Calculated properties

When Zn3Mn4Y2C3 [C2/c] is calculated with r²SCAN, the total magnetic moment is 0.00 μB/formula unit.
When Li9B18P [Amm2] is calculated with r²SCAN, the total spin moment is 0.00 μB per formula unit.
We ran r²SCAN on MgScCBr [P63mc] and found that its magnetic moment per formula unit is 0.00 μB.
When NbYCa2O6 [P21/c] is calculated with r²SCANh, the magnetic moment is 0.00 μB per formula unit.